{"formula": "ZnInGeAs3", "sg": "Cm", "case": "positive charge carriers (holes)", "xc": "r2SCAN + SOC", "remark": "The undoped crystal's own electrons and holes change the coefficient by 10 μV/K or more up to 10¹⁹ per cm³ at 300 K, up to 10¹⁹ at 600 K and up to 10²⁰ at 900 K, and the second set's often at heavier doping and lower temperature too. Those values, of which some even have their sign reversed, hang on the gap, and on giving electrons and holes the same relaxation time. r2SCAN usually makes a gap too narrow. HSE06 gives these bands a gap of 0.25 eV", "Seebeck coefficient at 900 K (doping 1e+18 per cm³) [μV/K]": -57, "Seebeck coefficient at 900 K (doping 1e+19 per cm³) [μV/K]": -18, "Seebeck coefficient at 900 K (doping 1e+20 per cm³) [μV/K]": 158, "Seebeck coefficient at 900 K (doping 1e+21 per cm³) [μV/K]": 91}
{"formula": "Pb4Zr3TiO12 (PZT 75/25)", "sg": "Cm", "case": "electron carriers", "xc": "r2SCAN + SOC", "Seebeck coefficient at 900 K (doping 1e+18 per cm³) [μV/K]": -666, "Seebeck coefficient at 900 K (doping 1e+19 per cm³) [μV/K]": -468, "Seebeck coefficient at 900 K (doping 1e+20 per cm³) [μV/K]": -279, "Seebeck coefficient at 900 K (doping 1e+21 per cm³) [μV/K]": -121}
{"formula": "KLi3PbO4", "sg": "P-1", "case": "holes", "xc": "r2SCAN + SOC", "remark": "The holes are so heavy that they may hop rather than move in bands, which the calculation assumes", "Seebeck coefficient at 900 K (doping 1e+18 per cm³) [μV/K]": 866, "Seebeck coefficient at 900 K (doping 1e+19 per cm³) [μV/K]": 668, "Seebeck coefficient at 900 K (doping 1e+20 per cm³) [μV/K]": 470, "Seebeck coefficient at 900 K (doping 1e+21 per cm³) [μV/K]": 271}
{"formula": "KAlF4", "sg": "P21/m", "case": "holes", "xc": "HSE06 + SOC", "remark": "The holes are so heavy that they may hop rather than move in bands, which the calculation assumes", "Seebeck coefficient at 900 K (doping 1e+18 per cm³) [μV/K]": 867, "Seebeck coefficient at 900 K (doping 1e+19 per cm³) [μV/K]": 669, "Seebeck coefficient at 900 K (doping 1e+20 per cm³) [μV/K]": 470, "Seebeck coefficient at 900 K (doping 1e+21 per cm³) [μV/K]": 271}
{"formula": "CaBi2F12", "sg": "P-1", "case": "holes", "xc": "r2SCAN + SOC", "remark": "The holes are so heavy that they may hop rather than move in bands, which the calculation assumes", "Seebeck coefficient at 900 K (doping 1e+18 per cm³) [μV/K]": 948, "Seebeck coefficient at 900 K (doping 1e+19 per cm³) [μV/K]": 750, "Seebeck coefficient at 900 K (doping 1e+20 per cm³) [μV/K]": 552, "Seebeck coefficient at 900 K (doping 1e+21 per cm³) [μV/K]": 353}
{"formula": "Mg2TiSnO6", "sg": "R3", "case": "holes", "xc": "HSE06 + SOC", "Seebeck coefficient at 900 K (doping 1e+18 per cm³) [μV/K]": 900, "Seebeck coefficient at 900 K (doping 1e+19 per cm³) [μV/K]": 702, "Seebeck coefficient at 900 K (doping 1e+20 per cm³) [μV/K]": 503, "Seebeck coefficient at 900 K (doping 1e+21 per cm³) [μV/K]": 305}
{"formula": "Cu2GaBS4", "sg": "I-4", "case": "electron carriers", "xc": "r2SCAN + SOC", "Seebeck coefficient at 900 K (doping 1e+18 per cm³) [μV/K]": -700, "Seebeck coefficient at 900 K (doping 1e+19 per cm³) [μV/K]": -502, "Seebeck coefficient at 900 K (doping 1e+20 per cm³) [μV/K]": -310, "Seebeck coefficient at 900 K (doping 1e+21 per cm³) [μV/K]": -147}
{"formula": "BaGeB2S6", "sg": "P1", "case": "electron carriers", "xc": "HSE06 + SOC", "Seebeck coefficient at 900 K (doping 1e+18 per cm³) [μV/K]": -737, "Seebeck coefficient at 900 K (doping 1e+19 per cm³) [μV/K]": -538, "Seebeck coefficient at 900 K (doping 1e+20 per cm³) [μV/K]": -341, "Seebeck coefficient at 900 K (doping 1e+21 per cm³) [μV/K]": -151}
{"formula": "PbBAsO5", "sg": "P3_1", "case": "positive charge carriers (holes)", "xc": "r2SCAN + SOC", "Seebeck coefficient at 900 K (doping 1e+18 per cm³) [μV/K]": 767, "Seebeck coefficient at 900 K (doping 1e+19 per cm³) [μV/K]": 569, "Seebeck coefficient at 900 K (doping 1e+20 per cm³) [μV/K]": 370, "Seebeck coefficient at 900 K (doping 1e+21 per cm³) [μV/K]": 173}
{"formula": "Ga4SnS7", "sg": "Pc", "case": "electron carriers", "xc": "r2SCAN + SOC", "Seebeck coefficient at 900 K (doping 1e+18 per cm³) [μV/K]": -617, "Seebeck coefficient at 900 K (doping 1e+19 per cm³) [μV/K]": -420, "Seebeck coefficient at 900 K (doping 1e+20 per cm³) [μV/K]": -236, "Seebeck coefficient at 900 K (doping 1e+21 per cm³) [μV/K]": -97}
{"formula": "BaZnO2 (barium zinc oxide)", "sg": "Cmcm", "case": "electron carriers", "xc": "HSE06 + SOC", "Seebeck coefficient at 900 K (doping 1e+18 per cm³) [μV/K]": -506, "Seebeck coefficient at 900 K (doping 1e+19 per cm³) [μV/K]": -311, "Seebeck coefficient at 900 K (doping 1e+20 per cm³) [μV/K]": -139}
{"formula": "MgNb2O6 (magnesium metaniobate)", "sg": "C2/m", "case": "electron carriers", "xc": "HSE06 + SOC", "Seebeck coefficient at 900 K (doping 1e+18 per cm³) [μV/K]": -846, "Seebeck coefficient at 900 K (doping 1e+19 per cm³) [μV/K]": -648, "Seebeck coefficient at 900 K (doping 1e+20 per cm³) [μV/K]": -449, "Seebeck coefficient at 900 K (doping 1e+21 per cm³) [μV/K]": -251}